Computed values

Fe2 Hf1 P2 [#139]; r2SCAN meta-GGA; density of states at the Fermi energy: 0.39 per eV per atom
Cu6 V1 Zn5 [#65]; r2SCAN meta-GGA; density of states at the Fermi energy: 0.28 per eV per atom
Pd3 Rh1 Sb2 [#12]; r2SCAN meta-GGA; density of states at the Fermi energy: 0.59 per eV per atom
Cu2 In1 Si1 [#11]; r2SCAN meta-GGA; density of states at the Fermi energy: 0.27 per eV per atom